Calculations on NbSCl (P21/m) with r2SCAN+rVV10 yield a volume per atom of 21 Å³ per atom.